First-principles data

amorphous Hf70Al30 oxide
functional: r2SCAN+rVV10
remark: a learned potential made the glass
vibrational entropy at 300 K: 2.21 k_B per atom
zero-point energy: 73.8 meV/atom

a-Si$_{32.2}$Zn$_{1.7}$O$_{66.1}$
functional: r2SCAN+rVV10
remark: a learned potential made the glass
vibrational entropy at 300 K: 1.73 k_B per atom
zero-point energy: 103 meV/atom

amorphous gallium-arsenic-tellurium (30 at.% Ga, 6 at.% As and 64 at.% Te)
functional: r2SCAN+rVV10
remark: a learned potential made the glass
vibrational entropy at 300 K: 5.42 k_B per atom
zero-point energy: 21.6 meV/atom

amorphous antimony-tellurium-selenium (40 at.% Sb, 26 at.% Te and 34 at.% Se)
functional: r2SCAN+rVV10
remark: a learned potential made the glass
vibrational entropy at 300 K: 5.74 k_B per atom
zero-point energy: 19.3 meV/atom